DFT results

MACE-MPA-0+D3(BJ) (machine-learned potential) gives C2MgN2S2 (space group P21/c) an enthalpy of formation of -0.25 eV atom⁻¹.
Experiment gives FeAl2O4 (Fd-3m) a formation enthalpy of -1985 kJ/mol. BLYP gives hercynite (ferrous aluminate) an enthalpy of formation of -2.57 eV atom⁻¹.
rev-vdW-DF2 predicts that ZrSeS (space group P3m1) has an enthalpy of formation of -1.50 eV atom⁻¹.
PBEsol predicts that SnCd₂LaGe (space group I4mm) has an enthalpy of formation of -0.40 eV atom⁻¹.
PBEsol gives CoRuMgSi (space group F4̄3m) an enthalpy of formation of -0.35 eV atom⁻¹.
r²SCAN gives HgAu₂SiS₂Se₂ (space group C2) an enthalpy of formation of -0.29 eV atom⁻¹.
PET-OMat-S (machine-learned potential) predicts that Sr₄Zn₂SbAsBi₂ (space group Cm) has an enthalpy of formation of -0.77 eV atom⁻¹.
r2SCAN+rVV10 gives CeCa₂Tl₃S₆ (space group C2/m) an enthalpy of formation of -1.45 eV atom⁻¹.
r²SCAN predicts that AlSi₃N₅ (space group P2₁/m) has an enthalpy of formation of -1.29 eV atom⁻¹.
LDA gives W₂NbS₆ (space group Cm) (remark: doubtful: it includes the strain energy of another functional's geometry) an enthalpy of formation of -1.11 eV atom⁻¹.
optB86b-vdW gives InZn₂HfLi₂ (space group I4/mmm) (remark: doubtful: it includes the strain energy of another functional's geometry) an enthalpy of formation of -0.18 eV atom⁻¹.
PET-OMAD-S (machine-learned potential) predicts that AlPd₂Hf (space group I4/mmm) has an enthalpy of formation of -0.83 eV atom⁻¹.
r²SCAN gives Pt₅IrTi₆ (space group C2/m) an enthalpy of formation of -0.98 eV atom⁻¹.
r²SCAN gives Sn₄Ga₃PdSr₂ (space group P4̄m2) an enthalpy of formation of -0.42 eV atom⁻¹.
r²SCAN predicts that ZnAg₂SiTe₄ (space group I4̄2m) has an enthalpy of formation of -0.20 eV atom⁻¹.
Measurements on InBr3 (C2/m) find a formation enthalpy of -406.3 kJ/mol, or -1.053 eV/atom (298 K). HSE06 gives indium tribromide (InBr₃) (space group C2/m) an enthalpy of formation of -0.97 eV atom⁻¹.
SevenNet-0 (machine-learned potential) predicts that CoMnCrSi (space group F4̄3m) has an enthalpy of formation of -0.36 eV atom⁻¹.
r2SCAN+rVV10 gives La₄Sb₃Te (space group P2/c) an enthalpy of formation of -1.64 eV atom⁻¹.
r²SCAN predicts that Au₂Mg₅Y (space group Immm) has an enthalpy of formation of -0.46 eV atom⁻¹.
r²SCAN gives RuCo (space group Pmma) an enthalpy of formation of 0.18 eV atom⁻¹.
LDA gives ZrTi3N2S2 (space group P3m1) an enthalpy of formation of -2.02 eV atom⁻¹.
MS2 predicts that mullite-type PbAlO₄B has an enthalpy of formation of -2.37 eV atom⁻¹.
In experiments on Zr5Si4 (P41212), the formation enthalpy is -195.3 kcal/mol (298 K). r²SCAN gives Zr₅Si₄ (space group Pnma) an enthalpy of formation of -0.94 eV atom⁻¹.
r²SCAN gives RuOF (space group P4₂/m) an enthalpy of formation of -1.39 eV atom⁻¹.
SevenNet-l3i5 (machine-learned potential) predicts that TlK₂RbI₄ (space group P2/m) has an enthalpy of formation of -1.39 eV atom⁻¹.
r²SCAN predicts that OsCuO₄ (space group P2/c) has an enthalpy of formation of -0.96 eV atom⁻¹.
r2SCAN+rVV10 gives GaAuTe₄ (space group C2/m) an enthalpy of formation of -0.11 eV atom⁻¹.
r2SCAN+rVV10 predicts that CsRbPdS2 (space group Imm2) has an enthalpy of formation of -1.07 eV atom⁻¹.
r²SCAN predicts that Zn₃HgSe₃Te (space group P3m1) has an enthalpy of formation of -0.59 eV atom⁻¹.
r²SCAN predicts that Nb6MnSn (space group Pm-3) has an enthalpy of formation of -0.11 eV atom⁻¹.
r2SCAN+U predicts that Cu₃CaO₄ (space group Pm3̄n) has an enthalpy of formation of -1.45 eV atom⁻¹.
optPBE-vdW predicts that Al₂CaSb (space group P4/mmm) has an enthalpy of formation of -0.28 eV atom⁻¹.